formula	space group	theory	remark	magnetic moment per formula unit [μB]
D03 Fe3Ga	Fm-3m	TASK	-	7.80
Nb5B3	Amm2	r²SCAN	-	0.00
Pd4Cu3H3	I4mm	r2SCAN+rVV10	-	0.00
LaInSe	P4/nmm	r2SCAN+rVV10	-	0.00
Gd2SeP	R-3m	r²SCAN	-	0.00
Li2HgO2	Amm2	r²SCAN	-	0.00
K2NaMgH5	P4/nmm	r²SCAN	-	0.00
CdI2-type manganese iodide	-	r2SCAN+U+rVV10	-	0.00
Ni5SiS2	I4/mmm	r2SCAN+rVV10	-	0.00
MnAl3Sb3Se	Pmm2	HSE06	-	0.00
Ag2Hg(CN)2Br2	P4mm	r2SCAN+rVV10	-	0.00
LaAgCdP2	P3m1	r²SCAN	-	0.00
Sc2Ta3TiFe6	I4mm	r²SCAN	another spin order may be lower	1.49
BiNbSbSe6	P3m1	r2SCAN+rVV10	the magnetic order is undecided	0.00
CeCr2Al20	Fd-3m	r²SCAN	-	3.03
Hf2Pd3Zn	P4mm	r²SCAN	-	0.00
HgPdS2	C2/m	r2SCAN+rVV10	-	0.00
tin(II) sulfide	P213	GGA-PBE	-	0.00
Re3Al	P63/mmc	r²SCAN	-	0.00
Ta3SI7	P63mc	r2SCAN+rVV10	-	0.00
Pd6Ag3Te	P21/m	GGA-PBEsol	-	0.00
TiRhPdSn	I-4m2	r²SCAN	-	0.90
CsGd2CuSeS3	Cmcm	r2SCAN+rVV10	-	0.00
Gd2Ni5Si4	C2/m	PBE+U	another spin order may be lower	14.65
AgMn2AlTe4	P-4m2	r2SCAN+rVV10	-	0.00
Y3Tl	Pm-3m	r²SCAN	-	1.86
EuIn2	P63/mmc	r²SCAN	-	7.03
KNbTe2	P63/mmc	r2SCANh	-	0.00
calcium peroxide	Pa-3	r2SCAN+rVV10	-	0.00
laffittite (AgHgAsS3)	-	GGA-PBE	-	0.00
Na2Al4O7	P-31m	r2SCAN+rVV10	-	0.00
In8Si7O24(AsO4)	Cm	B3LYP	-	0.00